According to r2SCAN meta-GGA, TbFe2Al10 (Cmcm, orthorhombic) has a C44 of 79.7 GPa, a C55 of 77.7 GPa and a C66 of 59.8 GPa.
At the r²SCAN with hybrid band edges level, the amorphous Ti0.6La0.4O1.54N0.17/4H-SiC interface (remark: a learned potential made the glass; this method failed a lab check: barrier for electrons) shows a conduction-band offset (Ti0.6La0.4O1.54N0.17 minus 4H-SiC) of -0.249 eV.
According to r²SCAN-L, L21 Pd2ZrAl has a formation enthalpy of -0.8 eV/atom.
According to r²SCAN+rVV10, RbHgTe (Imm2, orthorhombic) has a mean atoms-in-molecules (AIM) charge on Rb of 0.77 e, a mean atoms-in-molecules (AIM) charge on Hg of -0.03 e and a mean atoms-in-molecules (AIM) charge on Te of -0.74 e.
At the r2SCAN meta-GGA level, Sr2GdO4 (Pbam, orthorhombic) (at a temperature of 300 K) shows an a-axis phonon thermal conductivity κph of 4.5 W/(m·K), a lattice thermal conductivity along [010] of 4.6 W/(m·K) and a κL,c of 7.1 W/(m·K).
At the r2SCAN meta-GGA level, a dilute Cu impurity in B5CN4 (Pmma, orthorhombic) shows a Cu solution energy E_sol of 4.56 eV, a solution energy of Cu referenced to its chemical potential at saturation of 4.56 eV, a relaxation volume of the Cu solute of 7.4 Å^3 and an excess of the dissolution enthalpy at saturation over its element-referenced value of 0.00 eV.
According to r²SCAN + spin-orbit coupling, electrons in MgInGaF6 (P312) has a S at carrier concentration 1e+18 cm⁻³ and T = 900 K of -728 uV/K, a S at carrier concentration 1e+19 cm⁻³ and T = 900 K of -529 uV/K, a S at carrier concentration 1e+20 cm⁻³ and T = 900 K of -332 uV/K and a S at carrier concentration 1e+21 cm⁻³ and T = 900 K of -147 uV/K.
At the r2SCAN meta-GGA level, BaSr2Al (P4/mmm, tetragonal) shows a principal component of the electric field gradient at the barium site of -6.66 ×10²¹ V/m², a Ba quadrupolar asymmetry parameter ηQ of 0.00, a magnitude of e²qQ/h at the Ba site of 38.0 MHz, a highest zero-field quadrupole resonance frequency of the Ba nuclei of 19.0 MHz, a principal component of the electric field gradient at the aluminum site of -1.10 ×10²¹ V/m² and an Al quadrupolar asymmetry parameter ηQ of 0.00.
At the HSE06 + spin-orbit coupling level, Zn0.875Cd0.125Te/Al0.8125Ga0.1875Sb (substrate: Al0.125Ga0.875Sb(110)) (remark: this method failed a lab check: barrier for electrons) shows a conduction-band offset (Al0.8125Ga0.1875Sb minus Zn0.875Cd0.125Te) of 0.0270 eV.
At the r2SCAN meta-GGA level, RbSiH5 (Ima2, orthorhombic) shows an atomic volume of 14 Å³ per atom.
According to r2SCAN meta-GGA, Zr4AuAs (P4/mcc, tetragonal) (remark: metallic, and in good metals electrons carry most of the heat) has a ratio of bulk modulus to shear modulus of 2.18, a compressional wave velocity of 4.91 km s⁻¹, a transverse speed of sound of 2.62 km s⁻¹, a vm of 2.93 km s⁻¹, a Debye temperature of 319 K and a glass limit of κ_lat of 0.75 W/(m·K).
At the HSE06 hybrid DFT level, ScGaCO (P63mc) shows a calculated electronic band gap of 2.2 eV.
At the r2SCAN meta-GGA level, La12Ni6Ge (Im-3, cubic) shows a ⟨V_Bader⟩(La) of 28.3 Å^3, a ⟨V_Bader⟩(Ni) of 22.6 Å^3 and a ⟨V_Bader⟩(Ge) of 41.8 Å^3.
At the r2SCAN meta-GGA level, TiTaMoCo (F-43m, cubic) shows an imaginary part of the interband dielectric function at 0.5 eV of 42, an imaginary part of the interband dielectric function at 0.75 eV of 53, an imaginary part of the interband dielectric function at 1 eV of 59, an imaginary part of the interband dielectric function at 1.25 eV of 45, an imaginary part of the interband dielectric function at 1.5 eV of 36 and an imaginary part of the interband dielectric function at 2 eV of 31.
At the r2SCAN meta-GGA level, K2Dy4Cu4S9 (C2/m, monoclinic) shows a ratio of bulk modulus to shear modulus of 1.69, a compressional wave velocity of 4.57 km s⁻¹, a transverse speed of sound of 2.63 km s⁻¹, a vm of 2.92 km s⁻¹, a Debye temperature of 314 K and a glass limit of κ_lat of 0.72 W/(m·K).
At the r2SCAN meta-GGA level, CrPd2Pt (P4/mmm) shows a N(EF) with SOC of 1.16 per eV per atom.